Simulation summary

With rVV10, we obtain for BrCl₂I (space group P1̄, No. 2) a computed E_g of 1.1 eV.

Calculations on Ag₂HgSe₄Si (space group I4̄2m, No. 121) with r2SCAN yield a computed E_g of 0.3 eV.

Calculations on Fe₄Sb₄Ti₃V (space group Pm, No. 6) with r2SCAN yield a computed E_g of 0.0 eV.

Calculations on Te₄Zr₅ (space group I4/m, No. 87) (ε_biax = -0.8% in the (001) plane) with PBEsol yield a computed E_g of 0.0 eV.

Calculations on Co₄Ni₃Pd₂Pt (space group P4mm, No. 99) (under 20 GPa) with v2-sregTM yield a computed E_g of 0.0 eV.

Calculations on Cr₄F₁₁O (space group P1̄, No. 2) with r²SCAN+U yield a computed E_g of 1.0 eV.

With HSE06, we obtain for Ca2ScGaO5 (space group Ima2) a computed E_g of 4.5 eV.

Calculations on BrNSn (space group R3̄m, No. 166) with SCAN+rVV10 yield a computed E_g of 1.1 eV.

Calculations on Fe2AuAl3 (space group P4/mmm) with r2SCAN yield a computed E_g of 0.0 eV.

With HSE06, we obtain for C₄H₄Br₂O₄ (space group P2₁/c, No. 14) a computed E_g of 5.0 eV.

With HSE06, we obtain for Ge4TeSe3 (space group Pmn21) a computed E_g of 0.9 eV.

Calculations on the L12-ordered CrPt₃ (311) surface (d_slab = 3.5 Å) with vdW-DF-cx yield a computed E_g of 0.0 eV.